Computed values

| Crystal | Space group | Method | Result |
|---|---|---|---|
| CuMnZr4 | P4/mcc | r²SCAN | cell volume V (Z = 2) 233.8 Å³; volume per atom 19.48 Å³ |
| LiMgCdAlS4 | Pc | r2SCAN+rVV10 | volume of the unit cell 344.5 Å³; number of formula units Z 2; volume per atom 21.53 Å³ |
| AlInO3 | R3c | r²SCAN | unit-cell volume (hexagonal axes, Z = 6) 305.1 Å³; volume per atom 10.17 Å³ |
| CaO6Pb2Te | Fm-3m | PBE | conventional cell volume 588.5 Å³; number of formula units Z 4 |
| Al2Ni6O9 | P-31m | r2SCAN+U | unit cell volume (17 atoms) 156.4 Å³ |
| Ta5V3N6 | C2/m | PET-OMat-S (machine-learned potential) | unit cell volume (28 atoms) 313.1 Å³ |
| 1T-vanadium diselenide | - | r2SCAN+rVV10 | unit-cell volume 61.57 Å³; number of atoms in the cell 3 |
| Lu2Pd5PtSi | Cm | r²SCAN | unit-cell volume (18 atoms) 308.0 Å³; volume per atom 17.11 Å³ |
| thiospinel iron chromium sulfide | - | MS2 | cell volume V (56 atoms) 994.0 Å³ |
| BaCo2O6Sr | P-6m2 | r2SCAN+U | cell volume V (10 atoms) 126.2 Å³; volume per atom 12.62 Å³ |
| Ge2HfLi2Sr | P-62m | PET-MAD-S 1.6+D3(BJ) (machine-learned potential) | cell volume 356.5 Å³; number of atoms in the cell 18 |
| HgZnTe2 | I-42d | N12 | unit-cell volume (16 atoms) 504.3 Å³ |